Computed values

Q: What does PBEsol give for AsCu3S4 [#121] (in the Cu3SbS4 lattice) (remark: doubtful)?
A: The phonon-limited basal-plane resistivity at 300 K is 86.60 μΩ-cm, the phonon-limited electrical resistivity ρc at 300 K is 103.4 μΩ-cm, the electron-phonon coupling constant λ is 0.243 and the conduction-electron mean free path at 300 K is 6.323 nm.

Q: What does r²SCAN+rVV10 give for Cl3Lu [#167]?
A: The volume per atom is 26.1 Å^3/atom.

Q: What does WC give for AsIn3PSb [#8]?
A: The computed HOMO-LUMO energy gap ΔEHL is 0.000 eV.

Q: What does PBEsol give for B2NP [#8] (remark: doubtful)?
A: The average ε∞ is 8.403 and the n_avg (long-wavelength limit, mean over directions) is 2.899.

Q: What does r²SCAN give for ordered In0.5Al0.5Se [#187]?
A: The magnetic moment is 0.00 μB per atom.

Task: estimate the PBEsol result for TiCuSn [P63mc].
Answer: electron-phonon-coupling-weighted log-average phonon energy 16.5 meV, twice the first moment of the Eliashberg function α²F(ω) 100 meV² and μ₀H_c(0 K) 0 mT

Task: estimate the r²SCAN result for CuO4RhZn2 [#166].
Answer: volume per atom 11.8 Å^3/atom

Q: What does PBE give for F6InK3 [#14]?
A: The formation energy from the elements is -2.74 eV atom⁻¹.

Q: What does r²SCAN+D4 give for CdO4U [#166]?
A: The magnetic moment is 0.00 μB per atom.

Q: What does revPBE+D3(BJ) give for Al3PSb2 [#119]?
A: The hole effective mass mh* harmonically averaged over directions is 0.217 m_0.

Task: estimate the r²SCAN result for FeISe [#24].
Answer: density 4.41 g cm⁻³ and atomization energy per atom 3.10 eV atom⁻¹

Task: estimate the WC result for phosphorus incorporated on the sulfur sublattice (site 2 of 2) in S2Se2SnTi [#156] (dopant: P, 25%).
Answer: density of states N(E) averaged over approximately EF ± 0.4 eV 0.322 states/eV per atom

Task: estimate the r²SCAN result for BiHg3Sr [#1] (nonmagnetic calculation).
Answer: formation energy from the elements -0.38 eV atom⁻¹

Task: estimate the r²SCAN result for Cr2S2Cl [Pnma].
Answer: density 3.46 g cm⁻³, E_hull (compound itself excluded from the hull) 102 meV per atom and atomization energy per atom 3.87 eV atom⁻¹

Task: estimate the r²SCAN+rVV10 result for KSnZn [#194].
Answer: formation energy from the elements -0.11 eV atom⁻¹

Q: What does LDA give for a free-standing 2D crystal of AlGaO3 [#160] (2-layer-thick film) (remark: doubtful: the reference from which the result counts may be unsound)?
A: The cleavage energy Ecl is 1.40 J m-2.